First-principles data

According to rev-vdW-DF2, Cs2CuInCl6 (space group R3m) has a unit cell volume (hexagonal axes, Z = 3) of 860.7 Å³.

At the DFT (PBEsol) level, AuCu3-type In$_3$Yb shows a volume of the unit cell of 94.62 Å³ and a number of atoms in the cell of 4.

According to DFT (PBEsol), zinc sulfate (space group F$\bar{4}$3m, No. 216) has a unit cell volume (Z = 4) of 472.3 Å³ and a volume per atom of 19.68 Å³.

At the DFT (PBE) level, AsGaIn$_2$P$_2$ (space group Imm2, No. 44) shows a unit cell volume of 306.0 Å³ and a number of formula units Z of 2.

At the r2SCAN meta-GGA level, Sc3AlO (space group Pm-3m) shows a unit-cell volume (5 atoms) of 83.50 Å³.

At the vdW-DF level, PtRh$_2$ (space group Immm, No. 71) shows a unit cell volume (6 atoms) of 91.68 Å³ and a volume per atom of 15.28 Å³.

At the EAM (force field) level, AlCo$_2$Cu$_5$ (space group C2/m, No. 12) shows a cell volume (16 atoms) of 195.1 Å³ and a volume per atom of 12.19 Å³.

At the DFT (PBEsol) level, ordered Ga$_{0.4}$Al$_{0.6}$Sb$_{0.2}$P$_{0.8}$ (space group Cm, No. 8) shows a conventional cell volume (20 atoms) of 435.9 Å³.

According to PBE+D3(BJ), ordered W$_{0.5}$Mo$_{0.5}$Se$_{1.25}$Te$_{0.75}$ (space group P3m1, No. 156) has a conventional cell volume of 256.5 Å³ and a number of atoms in the cell of 12.

According to r2SCAN+rVV10, perovskite O$_3$RuY has a volume of the unit cell of 226.6 Å³ and a number of formula units Z of 4.

At the r2SCAN meta-GGA level, SiTaW (space group P$\bar{6}$2m, No. 189) shows a unit cell volume of 137.7 Å³ and a number of atoms in the cell of 9.

At the MACE-MPA-0 (machine-learned potential) level, TaNbHf3Mn (space group R3m) shows a unit cell volume (hexagonal axes) of 343.2 Å³ and a number of formula units Z of 3.

At the r2SCAN meta-GGA level, PtSc$_2$Zn (space group Fm$\bar{3}$m, No. 225) shows a conventional cell volume (Z = 4) of 287.0 Å³.

At the HSE06+D3(BJ) level, Cl$_8$Ge$_3$ (space group F$\bar{4}$3c, No. 219) shows a unit cell volume (176 atoms) of 5196 Å³ and a volume per atom of 29.52 Å³.

According to r2SCAN meta-GGA, AcNbO4 (space group I41/a) has a unit cell volume (24 atoms) of 367.2 Å³.

At the PET-MAD-S 1.6 (machine-learned potential) level, AgIn (space group P3m1, No. 156) shows a cell volume V of 84.75 Å³, a number of formula units Z of 2 and a volume per atom of 21.19 Å³.

According to PBE+D3(BJ), Al$_2$AsB$_4$N$_5$ (space group P3m1, No. 156) has a unit cell volume (Z = 1) of 114.8 Å³ and a volume per atom of 9.571 Å³.

At the r2SCAN meta-GGA level, Cs$_2$Cu(SO$_4$)$_2$·6H$_2$O (space group P2$_1$/c, No. 14) shows a volume of the conventional unit cell of 726.6 Å³, a number of atoms in the cell of 62 and a volume per atom of 11.72 Å³.

According to r2SCAN+SOC, InRh$_3$ (space group P6$_3$/mmc, No. 194) has a volume of the unit cell of 120.8 Å³ and a number of atoms in the cell of 8.

At the DFT (PBEsol) level, Li2TaOsSe6 (space group R3) shows a cell volume V (hexagonal axes, Z = 3) of 590.7 Å³ and a volume per atom of 19.69 Å³.

At the MACE-MPA-0+D3(BJ) (machine-learned potential) level, ordered AlTe$_{0.25}$Se$_{0.5}$S$_{0.25}$ (space group P3m1, No. 156) shows a cell volume of 200.2 Å³, a number of atoms in the cell of 8 and a volume per atom of 25.02 Å³.

At the r2SCAN+rVV10 level, AgIn$_2$Te$_4$ (space group I$\bar{4}$, No. 82) shows a cell volume V (Z = 2) of 468.2 Å³.

According to PET-OMAD-S (machine-learned potential), Ba$_4$Bi$_3$ (space group I$\bar{4}$3d, No. 220) has a cell volume of 1160 Å³ and a number of atoms in the cell of 28.

At the DFT (PBE) level, Cs2CdCl4 (space group Fddd) shows a unit cell volume of 2459 Å³ and a number of atoms in the cell of 56.

According to HSE06 hybrid DFT, Sc2N (space group R-3m) has a unit cell volume (hexagonal axes) of 142.5 Å³ and a number of formula units Z of 3.

At the r2SCAN+SOC level, La$_4$P$_2$SSb (space group P2/m, No. 10) shows a volume of the conventional unit cell of 233.3 Å³, a number of atoms in the cell of 8 and a volume per atom of 29.16 Å³.

According to DFT-LDA, ZrRuCoAl (space group F-43m) has a conventional cell volume (16 atoms) of 223.0 Å³.

At the DFT-LDA level, GaNb$_2$PbSb$_2$ (space group P$\bar{4}$m2, No. 115) shows a conventional cell volume of 120.3 Å³ and a number of formula units Z of 1.

At the r2SCAN meta-GGA level, Hf3MoAl2N2 (space group P3m1) shows a unit cell volume of 119.9 Å³, a number of atoms in the cell of 8 and a volume per atom of 14.99 Å³.

At the CHGNet 0.3.0 (machine-learned potential) level, MoTa (space group I4/mmm, No. 139) shows a unit-cell volume of 272.0 Å³, a number of atoms in the cell of 16 and a volume per atom of 17.00 Å³.

According to r2SCAN meta-GGA, Ba2Mn2SbAs3 (space group Imm2) has a unit cell volume of 430.7 Å³ and a number of atoms in the cell of 16.

At the PBE0 level, B$_4$Ba$_4$CaCuO$_{28}$Si$_8$ (space group Fmm2, No. 42) shows a unit-cell volume of 2429 Å³ and a number of formula units Z of 4.